## monoclinic Cl4FeY4 [C2/c]
r²SCAN+rVV10 results
hull distance: 37 meV/atom
atomisation energy per atom: 4.68 eV per atom
theoretical density: 4.00 g cm⁻³

## Sr2Rh4SbAs3 [P-4m2]
DFT (r2SCAN) results
Fermi-level density of states: 0.52 per eV per atom

## triclinic La2LiO6V [P-1]
DFT (r2SCAN) results
total (electronic + ionic) dielectric constant: 14.6

## orthorhombic AuBa2Sb3 [Fmmm]
r²SCAN+rVV10 results
E_f: -0.90 eV per atom